Calculated properties

Formula; Space group; Method; Interband ε2 (0.5 eV); Interband ε2 (0.75 eV); Interband ε2 (1 eV); Interband ε2 (1.25 eV); Interband ε2 (1.5 eV); Interband ε2 (2 eV)
Nb3GeB; #63; r²SCAN; 53; 44; 43; 37; 28; 20
Pd3PtCu2; #65; r²SCAN; 94; 80; 50; 38; 29; 18